Computed values

PET-OMat-S+D3(BJ) (machine-learned potential) gives WSeTe (R3m) a unit cell volume (hexagonal axes) of 199.5 Å³, a number of formula units Z of 3 and a volume per atom of 22.16 Å³.

PET-OMat-S (machine-learned potential) predicts that BaHgS2 (R-3m) has a cell volume (hexagonal axes, Z = 3) of 482.4 Å³ and a volume per atom of 40.20 Å³.

MACE-MPA-0 (machine-learned potential) gives Sn2PbSi (R3m) a unit-cell volume (hexagonal axes) of 393.0 Å³, a number of atoms in the cell of 12 and a volume per atom of 32.75 Å³.

optB86b-vdW predicts that NaZn4As3 (R-3m) has a cell volume (hexagonal axes) of 490.3 Å³ and a number of formula units Z of 3.

r2SCAN meta-GGA gives Y2Ni17 (R-3m) a conventional cell volume (hexagonal axes) of 698.8 Å³, a number of formula units Z of 3 and a volume per atom of 12.26 Å³.

r²SCAN+rVV10 gives HfS2 (R-3m) a unit cell volume (hexagonal axes) of 206.0 Å³, a number of formula units Z of 3 and a volume per atom of 22.89 Å³.

r2SCAN meta-GGA gives NaAlTe2 (P-1) a unit cell volume (Z = 8) of 1046 Å³.

r2SCAN meta-GGA predicts that Ba5Zn6 (Cmmm) has a unit cell volume (Z = 2) of 730.6 Å³ and a volume per atom of 33.21 Å³.

r²SCAN+rVV10 predicts that SiP3OF2 (P1) has a unit cell volume (Z = 4) of 542.6 Å³.

MS2 gives Zn3As2 (P4_2/nmc) a cell volume of 789.2 Å³ and a number of formula units Z of 8.

r2SCAN meta-GGA predicts that AuIn4AlTe8 (P-42m) has a cell volume (Z = 1) of 490.5 Å³ and a volume per atom of 35.04 Å³.

DFT (PBEsol) gives Ag2In3 (P-3m1) a unit cell volume (5 atoms) of 111.3 Å³ and a volume per atom of 22.25 Å³.

DFT (PBEsol) gives CuAuIn4 (I422) a cell volume V (12 atoms) of 245.4 Å³ and a volume per atom of 20.45 Å³.

r²SCAN+rVV10 predicts that PbBi4Te7 (P-3m1) has a conventional cell volume of 418.2 Å³ and a number of atoms in the cell of 12.

MACE-MPA-0 (a learned potential that was trained on PBE), at its own relaxed structure and not DFT's gives willemite (Zn2SiO4) a volume of the unit cell (hexagonal axes) of 1639 Å³, a number of atoms in the cell of 126 and a volume per atom of 13.01 Å³.

r2SCAN meta-GGA predicts that TaTiNbW4Cr (Cm) has a unit cell volume of 253.6 Å³ and a number of atoms in the cell of 16.

r2SCAN meta-GGA gives CsKRb2Te2 (P-3m1) a cell volume V of 260.7 Å³ and a number of formula units Z of 1.

PET-OMat-S (machine-learned potential) predicts that TaCoNiSi2 (I-4m2) has a unit-cell volume (Z = 2) of 128.2 Å³ and a volume per atom of 12.82 Å³.

r²SCAN+rVV10 gives K2PbZrTe4 (P2/m) a cell volume V of 277.5 Å³ and a number of formula units Z of 1.

r2SCAN meta-GGA gives Sc3InAlN5 (I4mm) a unit cell volume of 222.8 Å³, a number of atoms in the cell of 20 and a volume per atom of 11.14 Å³.

rev-vdW-DF2 predicts that Hf2TiTe6 (P-3m1) has a unit cell volume (9 atoms) of 257.5 Å³.

HSE06 hybrid DFT predicts that CuAlS2 (R-3m) has a volume of the unit cell (hexagonal axes, 12 atoms) of 223.6 Å³ and a volume per atom of 18.64 Å³.

DFT-LDA predicts that MAX-phase Zr2GaC has a cell volume V (8 atoms) of 129.8 Å³.

MACE-MPA-0 (machine-learned potential) predicts that NiAs-type MgTe has a conventional cell volume (4 atoms) of 106.4 Å³ and a volume per atom of 26.61 Å³.